Simulation summary

According to DFT (PBEsol), A15 V3Pd (space group Pm-3n) has a G-modulus of 82 GPa and an E-modulus of 217 GPa. According to ensemble Monte Carlo (on r2SCAN's valleys corrected by HSE06, with an input set by hand), ordered Cd$_{0.25}$Zn$_{0.75}$S (space group P-43m) (bands: hse06, direction: fastest, kelvin: 300, field: 100, length: 50, deformation: 1.6) (remark: with an input chosen by hand) has a peak electron drift velocity of 1.82 10⁷ cm/s, a field required for 90% of maximum electron velocity of 56 kV/cm, an electric field at peak electron drift velocity of 74 kV/cm, an electron velocity roll-off from the peak field E$_{p}$ to 2E_p of 33 %, an electron v$_{d}$ (100 kV/cm) of 1.62 10⁷ cm/s and an electron ⟨E⟩ at 100 kV/cm of 0.721 eV. According to r2SCAN+U, CaTi$_{3}$O$_{7}$ (space group Pnma) has an E$_{form}$ of -3.3 eV/atom. At the r2SCAN meta-GGA level, Ni2In-type MnNiGe shows an E$_{form}$ of -0.3 eV/atom. At the HSE06 hybrid DFT level, SrV4O8 (space group C2/m) shows a calculated lowest direct bandgap of 1.75 eV. At the r2SCAN+U level, Sr$_{2}$Ni(PO$_{4}$)$_{2}$ (space group P2$_{1}$/c) (remark: without LO-TO splitting) shows a highest Γ-point phonon frequency of 1145 cm⁻¹. At the optPBE-vdW level, MgTi$_{2}$O$_{4}$ (space group I4$_{1}$/amd) shows a DOS within ~0.4 eV of E$_{F}$ of 0.611 states/eV per atom, a spin polarisation near the Fermi level of 19.12 % and a largest atomic spin magnetic moment of 0.335 μB. At the HSE06 + spin-orbit coupling level, the junction between Ge$_{0.90625}$Si$_{0.09375}$ and Sn$_{0.125}$Si$_{0.875}$, (001) orientation, at the in-plane lattice constant of Si shows a conduction-band edge of the second layer above that of the first layer of -0.374 eV, a valence-band edge of the first layer above that of the second layer of 0.461 eV, a calculated band gap of the first layer of 0.513 eV and a calculated band gap of the second layer of 0.600 eV. At the r2SCAN meta-GGA level, Li3InPu3S8 (space group R-3m) shows a total magnetic moment per atom of 0.9 μ_B/atom. At the r2SCAN meta-GGA level, Ni$_{3}$Pt$_{2}$ (space group P-1) shows a volume magnetization μ$_{0M}$ of 0.59 T and an electron spin polarisation at ε$_{F}$ of -66 %. At the HSE06 hybrid DFT level, Nb$_{2}$NiS$_{4}$ (space group Pnnm) shows a calculated E$_{gap}$ of 0.0 eV. According to PBEsol+SOC, B2 CoHf (space group Pm-3m) has a total magnetic moment per atom of 0.4 μ_B/atom.